tetragonal BaTiO3 (space group P4mm), W on Ba's site | HSE (remark: By its imaginary polar vibration the perfect crystal would distort at 0 K, and these numbers are for the undistorted form) | mean phonon energy ħω for hole capture at q = +3: 75 meV